Calculated properties

Compound & Symmetry & Theory & Remark & Result \\
\hline
amorphous Ti₅₄Ni₄₆ & - & DFT (r2SCAN) & a learned potential made the glass; some cells are partly ordered & density d 6.35 g/cm3 \\
IrCdIn & C2/c & r²SCAN+rVV10 & - & ρ_calc 13.03 g/cm3; formation energy with respect to competing phases 154 meV per atom; energy of cohesion 3.88 eV atom⁻¹; density of states at the Fermi energy 0.21 per eV per atom \\
CaIr2 & P63/mmc & DFT (r2SCAN) & - & ρ_calc 13.28 g/cm3; energy of cohesion 5.99 eV atom⁻¹; density of states at the Fermi energy 0.696 per eV per atom \\
tetragonal Al₂NiIr₂MnSc₂ & #115 & DFT (PBEsol) & - & ρ_calc 9.331 g/cm3; mean nearest-neighbour distance 2.641 Å; cell length a 4.306 Å; c-axis lattice parameter 6.161 Å; ⟨d⟩ from the Sc site to its 8 NNs 2.647 Å \\
La4Se7S & P1 & DFT (r2SCAN) & - & ρ_calc 6.08 g/cm3; formation energy with respect to competing phases 4 meV per atom; energy of cohesion 5.07 eV atom⁻¹ \\
LaCu2Ag & Cmcm & DFT (r2SCAN) & - & ρ_calc 7.66 g/cm3 \\
Hg2SeTe & Pmc21 & DFT (PBEsol) & - & ρ_calc 7.981 g/cm3; cell length a 4.474 Å; b 7.718 Å; c-axis lattice parameter 7.324 Å; ⟨d⟩ from the Hg site to its 4 NNs 2.740 Å \\
spinel Sc₂CdSe₄ & - & r²SCAN+rVV10 & - & ρ_calc 4.86 g/cm3; formation energy with respect to competing phases -3 meV per atom; energy of cohesion 4.56 eV atom⁻¹ \\
monoclinic lithium gallium titanium oxide LiGaTi₂O₆ & #8 & DFT (r2SCAN) & - & ρ_calc 4.43 g/cm3; formation energy with respect to competing phases 27 meV per atom; energy of cohesion 5.95 eV atom⁻¹ \\
quadruple perovskite PrCu3Mn4O12 & Im-3 & DFT (r2SCAN) & - & ρ_calc 6.39 g/cm3; formation energy with respect to competing phases -3 meV per atom; density of states at the Fermi energy 0.20 per eV per atom \\
amorphous Fe₄₆Co₃₈B₁₆ & - & DFT (r2SCAN) & a learned potential made the glass & density d 7.85 g/cm3 \\
amorphous Ge39As24Se37 & - & r²SCAN+rVV10 & a learned potential made the glass & volumetric mass density 4.802 g/cm3; elastic modulus 35.610 GPa; mean coordination number 3.033; average bond length 2.456 Å; E_form -0.060 eV atom⁻¹ \\
tetragonal AgRb₂TeH & #123 & DFT (r2SCAN) & - & ρ_calc 4.498 g/cm3; mean nearest-neighbour distance 2.753 Å; average bond length from Ag to its 2 closest atoms 1.890 Å \\
monoclinic lead titanium oxide PbTiO₂ & #13 & r²SCAN+U+rVV10 & - & ρ_calc 7.70 g/cm3; formation energy with respect to competing phases 49 meV per atom; density of states at the Fermi energy 0.15 per eV per atom \\
rhombohedral lithium antimony hexafluoride (LiSbF₆) & #148 & DFT (r2SCAN) & - & ρ_calc 3.97 g/cm3; formation energy with respect to competing phases -151 meV per atom; energy of cohesion 3.92 eV atom⁻¹ \\
trigonal CrHo₂O₂S₄ & #164 & r²SCAN+rVV10 & - & ρ_calc 5.42 g/cm3; formation energy with respect to competing phases 67 meV per atom \\
tetragonal intermetallic LaPtBi₂ & #129 & DFT (r2SCAN) & - & ρ_calc 11.27 g/cm3; mean nearest-neighbour distance 3.068 Å; cell length a 4.749 Å; c-axis lattice parameter 9.825 Å; ⟨d⟩ from the Pt site to its 4 NNs 2.817 Å \\
monoclinic nickel palladium germanide NiPdGe₂ & #11 & DFT (r2SCAN) & - & ρ_calc 8.74 g/cm3; formation energy with respect to competing phases 16 meV per atom; energy of cohesion 4.45 eV atom⁻¹; density of states at the Fermi energy 0.35 per eV per atom \\
ReCd11As24 & P2 & r²SCAN+rVV10 & - & ρ_calc 6.08 g/cm3; formation energy with respect to competing phases 106 meV per atom; energy of cohesion 2.69 eV atom⁻¹; density of states at the Fermi energy 0.07 per eV per atom \\
amorphous Co73Hf13Mo8B6 & - & DFT (r2SCAN) & a learned potential made the glass & volumetric mass density 10.140 g/cm3; E_form 0.021 eV atom⁻¹ \\
amorphous B67Al33 oxynitride with 23% N & - & r²SCAN+rVV10 & a learned potential made the glass & volumetric mass density 2.353 g/cm3; elastic modulus 95.8 GPa; mean coordination of the cations 3.51; average bond length 1.580 Å; E_form -2.31 eV atom⁻¹ \\
monoclinic Ag₂Sr₂S₂Se & #12 & DFT (r2SCAN) & - & ρ_calc 4.988 g/cm3; mean nearest-neighbour distance 2.673 Å; cell length a 14.67 Å; b 4.350 Å; c-axis lattice parameter 5.903 Å; conventional unit cell angle β 109.2 deg \\
triclinic barium titanium oxide Ba₃Ti₃O₈ & #2 & r²SCAN+U & - & ρ_calc 5.72 g/cm3; formation energy with respect to competing phases 23 meV per atom \\
rhombohedral uranium plutonium oxide UPu₆O₁₂ & #148 & DFT (r2SCAN) & - & ρ_calc 10.87 g/cm3; formation energy with respect to competing phases -33 meV per atom; energy of cohesion 6.68 eV atom⁻¹; density of states at the Fermi energy 0.90 per eV per atom \\